DFT (r2SCAN) predicts that Zr3PbC2 (P63/mmc) has a convex hull distance ΔE_hull of 0.0 meV per atom, an E_coh per atom of 6.75 eV per atom, a N(EF) of 0.28 per eV per atom, a bare Sommerfeld coefficient of 3.90 mJ/(mol K²), a density of 8.33 g/cm³ and a formation energy per atom including spin-orbit coupling of -0.901 eV per atom.
DFT (r2SCAN) gives Ge₃RuY₃ (C2/m) a convex hull distance ΔE_hull of 0.0 meV per atom, an E_coh per atom of 5.24 eV per atom, a N(EF) of 0.42 per eV per atom, a bare Sommerfeld coefficient of 6.93 mJ/(mol K²) and a density of 6.54 g/cm³.
DFT (r2SCAN) gives Ca₃Pd₄Zn₄ (Immm) a convex hull distance ΔE_hull of 74 meV per atom, an E_coh per atom of 3.16 eV per atom, a N(EF) of 0.38 per eV per atom, a bare Sommerfeld coefficient of 9.8 mJ/(mol K²) and a density of 6.08 g/cm³.
DFT (r2SCAN) predicts that Si₃TiV₄ (I4/mcm) has a convex hull distance ΔE_hull of 91 meV per atom, an E_coh per atom of 5.26 eV per atom, a N(EF) of 0.69 per eV per atom, a bare Sommerfeld coefficient of 12.96 mJ/(mol K²) and a density of 5.22 g/cm³.
r²SCAN+rVV10 gives demicheleite-(Cl) (BiClS) a heat capacity at constant volume (50 K) of 28.5 J/(mol K), a heat capacity at constant volume (100 K) of 50.1 J/(mol K), a heat capacity at constant volume (200 K) of 66.3 J/(mol K), a heat capacity at constant volume (298 K) of 70.5 J/(mol K), a heat capacity at constant volume (600 K) of 73.8 J/(mol K) and a heat capacity at constant volume (1000 K) of 74.4 J/(mol K).
r²SCAN+rVV10 gives In₂(N₂H₆)F₈·2H₂O (P1̄) a heat capacity at constant volume (50 K) of 65 J/(mol K), a heat capacity at constant volume (100 K) of 151 J/(mol K), a heat capacity at constant volume (200 K) of 264 J/(mol K), a heat capacity at constant volume (298 K) of 324 J/(mol K), a heat capacity at constant volume (600 K) of 422 J/(mol K) and a heat capacity at constant volume (1000 K) of 492 J/(mol K).
DFT (r2SCAN) predicts that Ca3GaN3 (P63/m) has a 50 K vibrational entropy of 6.3 J/(mol K), a 100 K vibrational entropy of 32.2 J/(mol K), a 200 K vibrational entropy of 95.2 J/(mol K), a 298 K vibrational entropy of 147.0 J/(mol K), a 600 K vibrational entropy of 256.2 J/(mol K) and a 1000 K vibrational entropy of 342.3 J/(mol K).
DFT (r2SCAN) gives AuNY₂ (Cmcm) a convex hull distance ΔE_hull of 139 meV per atom, an E_coh per atom of 5.43 eV per atom, a N(EF) of 0.56 per eV per atom, a bare Sommerfeld coefficient of 5.28 mJ/(mol K²), a density of 8.50 g/cm³ and a formation energy per atom including spin-orbit coupling of -1.334 eV per atom.
DFT (r2SCAN) gives C₂GdNi (Amm2) a convex hull distance ΔE_hull of 0.0 meV per atom, an E_coh per atom of 6.36 eV per atom, a N(EF) of 0.25 per eV per atom, a bare Sommerfeld coefficient of 2.36 mJ/(mol K²) and a density of 8.01 g/cm³.
DFT (r2SCAN) predicts that Mn₈Nb₃Sc (Cm) has an E_coh per atom of 4.17 eV per atom, a N(EF) of 0.70 per eV per atom, a bare Sommerfeld coefficient of 19.7 mJ/(mol K²) and a density of 6.99 g/cm³.
r²SCAN+rVV10 gives RhTe₄Y₅ (I4/mmm) a convex hull distance ΔE_hull of 67 meV per atom, an E_coh per atom of 5.15 eV per atom, a N(EF) of 0.47 per eV per atom, a bare Sommerfeld coefficient of 11.1 mJ/(mol K²), a density of 6.29 g/cm³ and a formation energy per atom including spin-orbit coupling of -1.386 eV per atom.
DFT (r2SCAN) predicts that PSe₂Y₄Zn (P2/m) has a convex hull distance ΔE_hull of 69 meV per atom, an E_coh per atom of 4.87 eV per atom, a N(EF) of 0.57 per eV per atom, a bare Sommerfeld coefficient of 10.72 mJ/(mol K²) and a density of 5.28 g/cm³.
DFT (r2SCAN) gives PtS₈Ti₄ (C2/m) a convex hull distance ΔE_hull of 37 meV per atom, an E_coh per atom of 5.07 eV per atom, a N(EF) of 0.24 per eV per atom, a bare Sommerfeld coefficient of 7.3 mJ/(mol K²), a density of 4.52 g/cm³ and a formation energy per atom including spin-orbit coupling of -1.367 eV per atom.
DFT (r2SCAN) gives CaHf(AsO4)2 (I-4m2) a 50 K vibrational entropy of 12 J/(mol K), a 100 K vibrational entropy of 50 J/(mol K), a 200 K vibrational entropy of 142 J/(mol K), a 298 K vibrational entropy of 220 J/(mol K), a 600 K vibrational entropy of 392 J/(mol K) and a 1000 K vibrational entropy of 535 J/(mol K).
r²SCAN+U gives AlFeO₆Y₂ (P2₁/c) a heat capacity at constant volume (50 K) of 18 J/(mol K), a heat capacity at constant volume (100 K) of 64 J/(mol K), a heat capacity at constant volume (200 K) of 145 J/(mol K), a heat capacity at constant volume (298 K) of 189 J/(mol K), a heat capacity at constant volume (600 K) of 231 J/(mol K) and a heat capacity at constant volume (1000 K) of 243 J/(mol K).
r²SCAN+rVV10 predicts that Ba2LaAlS5 (Cmc21) has a heat capacity at constant volume (50 K) of 65.7 J/(mol K), a heat capacity at constant volume (100 K) of 134.1 J/(mol K), a heat capacity at constant volume (200 K) of 189.9 J/(mol K), a heat capacity at constant volume (298 K) of 207.0 J/(mol K), a heat capacity at constant volume (600 K) of 219.6 J/(mol K) and a heat capacity at constant volume (1000 K) of 223.2 J/(mol K).
DFT (r2SCAN) gives O₃SSr (P2₁/m) a 50 K vibrational entropy of 8.5 J/(mol K), a 100 K vibrational entropy of 32.0 J/(mol K), a 200 K vibrational entropy of 75.5 J/(mol K), a 298 K vibrational entropy of 109.0 J/(mol K), a 600 K vibrational entropy of 180.5 J/(mol K) and a 1000 K vibrational entropy of 240.0 J/(mol K).
r²SCAN+rVV10 gives a-BC (atomic ratio B:C = 54:46, 1.868 g/cc) (remark: a learned potential made the glass) a lattice vibrational entropy at room temperature of 0.915 k_B per atom and a phonon zero-point energy of 132 meV per atom.
DFT (r2SCAN) gives Ga₃PdSr₃ (C2/m) a convex hull distance ΔE_hull of 47 meV per atom, an E_coh per atom of 3.12 eV per atom, a N(EF) of 0.77 per eV per atom, a bare Sommerfeld coefficient of 12.74 mJ/(mol K²) and a density of 4.98 g/cm³.
r²SCAN+U predicts that Ca₂MnO₆Sb (P2₁/m) has a 50 K vibrational entropy of 8 J/(mol K), a 100 K vibrational entropy of 40 J/(mol K), a 200 K vibrational entropy of 119 J/(mol K), a 298 K vibrational entropy of 190 J/(mol K), a 600 K vibrational entropy of 341 J/(mol K) and a 1000 K vibrational entropy of 463 J/(mol K).
DFT (r2SCAN) predicts that K3Sc2PaS6 (C2/m) has a convex hull distance ΔE_hull of 34 meV per atom, an E_coh per atom of 4.82 eV per atom, a N(EF) of 0.47 per eV per atom, a bare Sommerfeld coefficient of 13.4 mJ/(mol K²), a density of 3.60 g/cm³ and a formation energy per atom including spin-orbit coupling of -1.923 eV per atom.
DFT (r2SCAN) predicts that Nb₉Ni₄Si (I4/mcm) has a convex hull distance ΔE_hull of 29 meV per atom, an E_coh per atom of 6.06 eV per atom, a N(EF) of 0.93 per eV per atom, a bare Sommerfeld coefficient of 30.8 mJ/(mol K²) and a density of 8.48 g/cm³.
r²SCAN, harmonic, at constant volume gives Ba3Pt8Tl (R3m) (element: Tl) a constant-volume heat capacity at 298 K (r2SCAN, harmonic approximation) of 293 J/(mol K).
PBEsol+DMFT predicts that Ni2Ga2Se5 (P-3m1) has a linear specific heat coefficient γ of 20.988 mJ/(mol K²).